DFT results

r²SCAN+U+rVV10 gives KMnBr3 (Pnma) (at 300 K) a lattice thermal conductivity along the a axis within a single 100 nm grain of 0.56 W/mK, a b-axis lattice thermal conductivity of a single 100 nm grain of 1.3 W/mK and a c-axis lattice thermal conductivity of a single 100 nm grain of 0.49 W/mK.
r²SCAN+U gives CrVO3 (No. 161) (T = 300 K) a lattice thermal conductivity along the a axis within a single 100 nm grain of 16 W/mK, a b-axis lattice thermal conductivity of a single 100 nm grain of 16 W/mK and a c-axis lattice thermal conductivity of a single 100 nm grain of 17 W/mK.
r2SCAN meta-GGA gives PtGeSe (No. 29) (T = 300 K) a lattice thermal conductivity along the a axis within a single 100 nm grain of 7.4 W/mK, a b-axis lattice thermal conductivity of a single 100 nm grain of 5.7 W/mK and a c-axis lattice thermal conductivity of a single 100 nm grain of 8.0 W/mK.
r2SCAN meta-GGA gives Na2Dy2B2TeO10 (P21/c) (at 600 K) a lattice thermal conductivity along the a axis within a single 100 nm grain of 1.3 W/mK, a b-axis lattice thermal conductivity of a single 100 nm grain of 1.6 W/mK and a c-axis lattice thermal conductivity of a single 100 nm grain of 1.9 W/mK.
r²SCAN+U+rVV10 predicts that ferrous iodide (No. 12) (T = 300 K) has a lattice thermal conductivity along the a axis within a single 100 nm grain of 2.1 W/mK, a b-axis lattice thermal conductivity of a single 100 nm grain of 1.9 W/mK and a c-axis lattice thermal conductivity of a single 100 nm grain of 0.38 W/mK.
r²SCAN+rVV10 gives Ba2ZnSe3 (No. 62) (T = 600 K) a lattice thermal conductivity along the a axis within a single 100 nm grain of 0.59 W/mK, a b-axis lattice thermal conductivity of a single 100 nm grain of 1.0 W/mK and a c-axis lattice thermal conductivity of a single 100 nm grain of 0.61 W/mK.
r2SCAN meta-GGA predicts that InB5O8(OH)2 (No. 5) (T = 600 K) has a lattice thermal conductivity along the a axis within a single 100 nm grain of 5.8 W/mK, a b-axis lattice thermal conductivity of a single 100 nm grain of 5.8 W/mK and a c-axis lattice thermal conductivity of a single 100 nm grain of 4.5 W/mK.
r2SCAN meta-GGA predicts that Ga2AlN3 (No. 44) (T = 600 K) has a lattice thermal conductivity along the a axis within a single 100 nm grain of 32 W/mK, a b-axis lattice thermal conductivity of a single 100 nm grain of 18 W/mK and a c-axis lattice thermal conductivity of a single 100 nm grain of 20 W/mK.
r2SCAN meta-GGA gives MgP (No. 136) (T = 600 K) a lattice thermal conductivity along the a axis within a single 100 nm grain of 3.9 W/mK, a b-axis lattice thermal conductivity of a single 100 nm grain of 3.9 W/mK and a c-axis lattice thermal conductivity of a single 100 nm grain of 4.5 W/mK.
r2SCAN meta-GGA predicts that Ta2Ir2InSb (No. 122) (T = 300 K) has a lattice thermal conductivity along the a axis within a single 100 nm grain of 9.1 W/mK, a b-axis lattice thermal conductivity of a single 100 nm grain of 9.1 W/mK and a c-axis lattice thermal conductivity of a single 100 nm grain of 8.0 W/mK.
r²SCAN+U gives KNiAsO4 (No. 148) (T = 600 K) a lattice thermal conductivity along the a axis within a single 100 nm grain of 2.3 W/mK, a b-axis lattice thermal conductivity of a single 100 nm grain of 2.3 W/mK and a c-axis lattice thermal conductivity of a single 100 nm grain of 1.1 W/mK.
r2SCAN meta-GGA gives lanthanum yttrium sulfide (No. 62) (T = 600 K) a lattice thermal conductivity along the a axis within a single 100 nm grain of 1.0 W/mK, a b-axis lattice thermal conductivity of a single 100 nm grain of 1.7 W/mK and a c-axis lattice thermal conductivity of a single 100 nm grain of 0.82 W/mK.